Ir3Si7(111) surface [Im-3m], top layer half a plane of Si, then Ir3Si3, from the bulk band edges | DFT-HSE06 | CBM depth below vacuum: 4.1 eV
Co4Ga3Ge [R3] | r2SCAN + spin-orbit coupling | magnetic anisotropy energy density: 0.27 MJ/m³ | E_MCA: 0.042 meV per magnetic atom | anisotropy field B_a: 1.8 T | κ (magnetic hardness): 1.55 | theoretical maximum energy product: 29 kJ/m³ | net spin magnetization: 0.38 T
C18H6Mg3O12 [R-3] | r2SCAN+rVV10 and r2SCAN | vibrational frequency with the highest IR intensity: 1379 1/cm | integrated IR intensity (strongest peak): 5685 km/mol | sum of IR intensities: 18675 km/mol | largest ω_LO among the polar modes: 3166 1/cm
Mg3ZnSn2O8 [Imm2], neutral vacancy on the oxygen sublattice (VO) (next to 2 Mg, 1 Sn and 1 Zn), 28-atom host supercell, chemical potentials taken from the elemental phases | SevenNet-0+D3(BJ) (machine-learned potential) | ΔE_f: 4.9 eV
Na2CaNpTe4 [P2/m] | r2SCAN+rVV10 | first-neighbor distance r(Np–Te): 3.02 angstrom | first-neighbor distance r(Ca–Te): 3.15 angstrom | first-neighbor distance r(Na–Te): 3.17 angstrom
Ta4Os2NiPdSn4 [I-4], +3% biaxial strain in the (001) plane | DFT-PBEsol (remark: doubtful) | electron band mass: 0.75 mₑ
ordered Ba0.5Sr0.25Ca0.25 [F-43m] | DFT-r2SCAN | calculated band-gap energy: 0.0 eV
C14 Laves phase DyMg2 [P63/mmc] | DFT-r2SCAN | phonon energy at 50% accumulation of the 77 K electrical resistivity: 7.9 meV
TaWAu8 [Cmmm] | vdW-DF-cx | calculated band-gap energy: 0.0 eV
MgPtZn2 [I4/mmm] | DFT-r2SCAN | DOS at the Fermi level (SOC included): 0.21 per eV per atom | cohesive energy including spin-orbit coupling: 2.98 eV atom⁻¹
Mg2HfRh4Ga [P4/mmm] | DFT-r2SCAN | E_f: -0.8 eV atom⁻¹
Pt3Zn5Sn2 [P4/mmm] | DFT-r2SCAN | mass per unit volume: 11.22 g/cc | energy relative to competing phases: 245 meV atom⁻¹ | cohesive energy: 3.33 eV atom⁻¹ | Fermi-level density of states: 0.31 per eV per atom